Simulation summary

crystal	symmetry	case	functional	remark	result
barium metaantimonate	P$\bar{3}$1m, No. 162	native oxygen interstitial (O$_\text{i}$)	r2SCAN with HSE06 band edges	-	zero phonon line (electron capture at charge +1) 3.14 eV; relaxation energy (electron capture at charge +1) 1.46 eV; mean phonon energy (electron capture at charge +1) 78 meV; classical barrier to nonradiative capture (electron capture at charge +1) 0.49 eV; emission peak if radiative (electron capture at charge +1) 1.68 eV; emission width at 300 K (electron capture at charge +1) 0.83 eV
C$_{20}$H$_4$F$_{10}$O$_6$	P2$_1$/c, No. 14	sulfur substituting for fluorine (S$_\text{F}$), 4e (0.46, 0.09, 0.85)	r2SCAN+rVV10 with HSE06 band edges	-	zero phonon line (hole capture at charge -1) 2.58 eV; relaxation energy (hole capture at charge -1) 0.22 eV; mean phonon energy (hole capture at charge -1) 131 meV; classical barrier to nonradiative capture (hole capture at charge -1) 6.28 eV; emission peak if radiative (hole capture at charge -1) 2.36 eV; emission width at 300 K (hole capture at charge -1) 0.40 eV
Cs1 Er1 Se3 Zn1	#63	Zn antisite on the Er site (Zn_{Er})	r2SCAN+rVV10 with HSE06 band edges	-	zero phonon line (electron capture at charge 0) 2.21 eV; relaxation energy (electron capture at charge 0) 0.74 eV; mean phonon energy (electron capture at charge 0) 16 meV; lower bound on the Huang Rhys factor (electron capture at charge 0) 45.7; classical barrier to nonradiative capture (electron capture at charge 0) 0.73 eV; emission peak if radiative (electron capture at charge 0) 1.47 eV
bixbyite indium sesquioxide	Ia$\bar{3}$, No. 206	lanthanum substituting for indium (La$_\text{In}$), crystallographic site 24d, x/a = 0.28, y/b = 0, z/c = 0.25	DD-RSH-CAM	-	zero phonon line (electron capture at charge +1) 2.46 eV; relaxation energy (electron capture at charge +1) 1.23 eV; mean phonon energy (electron capture at charge +1) 47 meV; lower bound on the Huang Rhys factor (electron capture at charge +1) 26.2; classical barrier to nonradiative capture (electron capture at charge +1) 0.30 eV; emission peak if radiative (electron capture at charge +1) 1.22 eV
Bi2OS2	P4/nmm	interstitial O	r2SCAN+rVV10 with HSE06 band edges	-	zero phonon line (electron capture at charge +4) 0.68 eV; relaxation energy (electron capture at charge +4) 0.65 eV; mean phonon energy (electron capture at charge +4) 28 meV; lower bound on the Huang Rhys factor (electron capture at charge +4) 22.9; classical barrier to nonradiative capture (electron capture at charge +4) 0.00 eV
SrSi6N8	Imm2	N vacancy, site 4c at 0.21 0 0.56	r2SCAN with HSE06 band edges	further charges may be stable	zero phonon line (hole capture at charge 0) 3.42 eV; relaxation energy (hole capture at charge 0) 0.77 eV; mean phonon energy (hole capture at charge 0) 82 meV; lower bound on the Huang Rhys factor (hole capture at charge 0) 9.5; classical barrier to nonradiative capture (hole capture at charge 0) 2.28 eV; emission peak if radiative (hole capture at charge 0) 2.65 eV
zirconium oxide	P4$_2$/nmc, No. 137	cobalt in an interstitial position (Co$_\text{i}$)	DD-RSH-CAM	further charges may be stable	zero phonon line (hole capture at charge +1) 4.80 eV; relaxation energy (hole capture at charge +1) 1.00 eV; mean phonon energy (hole capture at charge +1) 64 meV; lower bound on the Huang Rhys factor (hole capture at charge +1) 15.5; classical barrier to nonradiative capture (hole capture at charge +1) 3.64 eV; emission peak if radiative (hole capture at charge +1) 3.81 eV
Bi$_2$La$_4$O$_9$	P1, No. 1	chlorine substituting for oxygen (Cl$_\text{O}$), on the 1a site, fractional coordinates 0.17, 0.6, 0.58	r2SCAN with HSE06 band edges	-	zero phonon line (hole capture at charge -1) 1.98 eV; relaxation energy (hole capture at charge -1) 0.69 eV; mean phonon energy (hole capture at charge -1) 46 meV; lower bound on the Huang Rhys factor (hole capture at charge -1) 15.0; classical barrier to nonradiative capture (hole capture at charge -1) 0.60 eV; emission peak if radiative (hole capture at charge -1) 1.29 eV
C1 F1 K3 O3	#167	O vacancy (V_{O})	r2SCAN with HSE06 band edges	further charges may be stable	zero phonon line (electron capture at charge +1) 3.50 eV; relaxation energy (electron capture at charge +1) 1.67 eV; mean phonon energy (electron capture at charge +1) 95 meV; lower bound on the Huang Rhys factor (electron capture at charge +1) 17.5; classical barrier to nonradiative capture (electron capture at charge +1) 0.50 eV; emission peak if radiative (electron capture at charge +1) 1.83 eV
zinc antimonate	P4$_2$/mnm, No. 136	nitrogen substituting for oxygen (N$_\text{O}$), Wyck. 4f, x/a = 0.31, y/b = 0.31, z/c = 0	r2SCAN with HSE06 band edges	-	zero phonon line (hole capture at charge -1) 2.47 eV; relaxation energy (hole capture at charge -1) 0.89 eV; mean phonon energy (hole capture at charge -1) 62 meV; lower bound on the Huang Rhys factor (hole capture at charge -1) 14.4; classical barrier to nonradiative capture (hole capture at charge -1) 0.69 eV; emission peak if radiative (hole capture at charge -1) 1.57 eV
BiGaTe	Cm	Te vacancy, site 2a at 0.78 0 0.21	r2SCAN+rVV10 with HSE06 band edges	-	zero phonon line (hole capture at charge -1) 0.84 eV; relaxation energy (hole capture at charge -1) 0.16 eV; mean phonon energy (hole capture at charge -1) 15 meV; lower bound on the Huang Rhys factor (hole capture at charge -1) 11.1; classical barrier to nonradiative capture (hole capture at charge -1) 0.71 eV; emission peak if radiative (hole capture at charge -1) 0.68 eV
B$_2$S$_6$Sr$_3$	C2/c, No. 15	lithium substituting for strontium (Li$_\text{Sr}$), 4e (0, 0.02, 0.25)	r2SCAN with HSE06 band edges	-	zero phonon line (electron capture at charge 0) 2.47 eV; relaxation energy (electron capture at charge 0) 0.73 eV; mean phonon energy (electron capture at charge 0) 40 meV; lower bound on the Huang Rhys factor (electron capture at charge 0) 18.2; classical barrier to nonradiative capture (electron capture at charge 0) 1.04 eV; emission peak if radiative (electron capture at charge 0) 1.74 eV
K$_3$N$_{11}$P$_6$	P4$_1$32, No. 213	carbon substituting for nitrogen (C$_\text{N}$), direct coordinates 0.2 0.2 0.2, Wyckoff symbol 8c	r2SCAN with HSE06 band edges	-	zero phonon line (electron capture at charge 0) 3.38 eV; relaxation energy (electron capture at charge 0) 0.99 eV; mean phonon energy (electron capture at charge 0) 97 meV; lower bound on the Huang Rhys factor (electron capture at charge 0) 10.2; classical barrier to nonradiative capture (electron capture at charge 0) 1.44 eV; emission peak if radiative (electron capture at charge 0) 2.39 eV
HoAl3(BO3)4	R32	Zr on Ho's site	r2SCAN with HSE06 band edges	-	zero phonon line (hole capture at charge 0) 4.72 eV; relaxation energy (hole capture at charge 0) 1.07 eV; mean phonon energy (hole capture at charge 0) 87 meV; lower bound on the Huang Rhys factor (hole capture at charge 0) 12.3; classical barrier to nonradiative capture (hole capture at charge 0) 3.12 eV; emission peak if radiative (hole capture at charge 0) 3.65 eV
Ga2SbAs	I-42d	Cr on Ga's site	r2SCAN+rVV10 with HSE06 band edges	-	zero phonon line (hole capture at charge -1) 0.56 eV; relaxation energy (hole capture at charge -1) 0.08 eV; emission peak if radiative (hole capture at charge -1) 0.49 eV; emission width at 300 K (hole capture at charge -1) 0.15 eV
In$_2$O$_7$Ti$_2$	C2/m, No. 12	vacant oxygen site (Va$_\text{O}$), direct coordinates 0 0 0.5, Wyckoff symbol 2c	r2SCAN with HSE06 band edges	further charges may be stable	zero phonon line (hole capture at charge 0) 3.61 eV; relaxation energy (hole capture at charge 0) 1.19 eV; mean phonon energy (hole capture at charge 0) 48 meV; lower bound on the Huang Rhys factor (hole capture at charge 0) 24.7; classical barrier to nonradiative capture (hole capture at charge 0) 1.23 eV; emission peak if radiative (hole capture at charge 0) 2.42 eV
O$_8$Sn$_3$Ti	Immm, No. 71	nitrogen substituting for oxygen (N$_\text{O}$), Wyckoff position 4h (0, 0.2, 0.5)	DFT-HSE06	-	zero phonon line (hole capture at charge -1) 2.24 eV; relaxation energy (hole capture at charge -1) 1.08 eV; mean phonon energy (hole capture at charge -1) 58 meV; lower bound on the Huang Rhys factor (hole capture at charge -1) 18.7; classical barrier to nonradiative capture (hole capture at charge -1) 0.31 eV; emission peak if radiative (hole capture at charge -1) 1.16 eV
Al$_2$MgO$_6$Ti	R3, No. 146	silicon substituting for aluminum (Si$_\text{Al}$), on the 3a site, fractional coordinates 0, 0, 0.21	r2SCAN with HSE06 band edges	-	zero phonon line (hole capture at charge 0) 4.39 eV; relaxation energy (hole capture at charge 0) 0.45 eV; mean phonon energy (hole capture at charge 0) 84 meV; lower bound on the Huang Rhys factor (hole capture at charge 0) 5.4; classical barrier to nonradiative capture (hole capture at charge 0) 8.59 eV; emission peak if radiative (hole capture at charge 0) 3.94 eV
Sr2NF	Fd-3m	Sr vacancy	r2SCAN with HSE06 band edges	-	zero phonon line (electron capture at charge -1) 1.16 eV; relaxation energy (electron capture at charge -1) 0.62 eV; mean phonon energy (electron capture at charge -1) 37 meV; lower bound on the Huang Rhys factor (electron capture at charge -1) 16.7; classical barrier to nonradiative capture (electron capture at charge -1) 0.11 eV; emission peak if radiative (electron capture at charge -1) 0.53 eV
FO$_5$SeSrV	Pbca, No. 61	chlorine substituting for oxygen (Cl$_\text{O}$), direct coordinates 0.13 0.61 0.39, Wyckoff symbol 8c	r2SCAN with HSE06 band edges	-	zero phonon line (hole capture at charge 0) 3.09 eV; relaxation energy (hole capture at charge 0) 1.45 eV; mean phonon energy (hole capture at charge 0) 46 meV; lower bound on the Huang Rhys factor (hole capture at charge 0) 31.7; classical barrier to nonradiative capture (hole capture at charge 0) 0.46 eV; emission peak if radiative (hole capture at charge 0) 1.64 eV
ordered In$_{0.25}$Al$_{0.75}$P	P$\bar{4}$3m, No. 215	vacant phosphorus site (Va$_\text{P}$)	DD-RSH-CAM	-	zero phonon line (hole capture at charge 0) 1.78 eV; relaxation energy (hole capture at charge 0) 0.42 eV; mean phonon energy (hole capture at charge 0) 28 meV; lower bound on the Huang Rhys factor (hole capture at charge 0) 15.0; classical barrier to nonradiative capture (hole capture at charge 0) 1.11 eV; emission peak if radiative (hole capture at charge 0) 1.36 eV
Sr3SbBO3	P63/mmc	O vacancy	r2SCAN with HSE06 band edges	-	zero phonon line (electron capture at charge +1) 1.96 eV; relaxation energy (electron capture at charge +1) 0.90 eV; mean phonon energy (electron capture at charge +1) 73 meV; lower bound on the Huang Rhys factor (electron capture at charge +1) 12.4; classical barrier to nonradiative capture (electron capture at charge +1) 0.31 eV; emission peak if radiative (electron capture at charge +1) 1.05 eV
barium digermanate	Cmce, No. 64	nitrogen substituting for oxygen (N$_\text{O}$), 8f site at (0, 0.17, 0.4)	r2SCAN with HSE06 band edges	-	zero phonon line (electron capture at charge 0) 2.17 eV; relaxation energy (electron capture at charge 0) 0.93 eV; mean phonon energy (electron capture at charge 0) 60 meV; lower bound on the Huang Rhys factor (electron capture at charge 0) 15.7; classical barrier to nonradiative capture (electron capture at charge 0) 0.41 eV; emission peak if radiative (electron capture at charge 0) 1.23 eV
strontium tin oxide	Cmcm, No. 63	vacant tin site (Va$_\text{Sn}$)	r2SCAN with HSE06 band edges	-	zero phonon line (electron capture at charge 0) 2.23 eV; relaxation energy (electron capture at charge 0) 1.32 eV; mean phonon energy (electron capture at charge 0) 48 meV; lower bound on the Huang Rhys factor (electron capture at charge 0) 27.4; classical barrier to nonradiative capture (electron capture at charge 0) 0.15 eV; emission peak if radiative (electron capture at charge 0) 0.91 eV